DFT results

monoclinic V3BaO8 in P2_1/m by the RPA on the spins' coupling (on r2SCAN+U's orbitals) (remark: too small to rank the orders) => E_AFM − E_FM (RPA) -1 meV per magnetic atom
tetragonal MnSe (manganese(II) selenide) in P4/nmm by the RPA on the spins' coupling (on r2SCAN+U's orbitals) => E_AFM − E_FM (RPA) -298 meV per magnetic atom